DFT results

With r²SCAN, of the electrons alone, at long wavelengths, we obtain for lithium scandium sulfide (LiScS$_{2}$) (No. 166) a birefringence of 0.332 and a refractive index of 2.494.
With r²SCAN, of the electrons alone, we obtain for intermetallic LiCaBi (No. 62) a birefringence of 0.063 and a refractive index of 3.244.
With HSE06, of the electrons alone, at long wavelengths, we obtain for cesium lithium titanium oxide (Cs$_{2}$Li$_{2}$TiO$_{4}$) (No. 2) a birefringence of 0.024 and a refractive index of 1.727.
With r²SCAN, of the electrons alone, at long wavelengths, we obtain for lithium calcium lanthanum nitride (LiCaLaN$_{2}$) (No. 156) a birefringence of 0.103 and a refractive index of 2.552.